MnP2Se2 (P-3m1) | vdW-DF-cx (remark: doubtful) | spin polarization near the Fermi level: -27.31 %
MnCoRhGe (#216) | DFT (r2SCAN) | absorption cross section per particle volume (C_abs/V) for a small sphere immersed in water, 400 to 700 nm: 10 μm²/μm³ | absorption cross section per particle volume (C_abs/V) for a small sphere immersed in water, 700 to 1350 nm: 8.7 μm²/μm³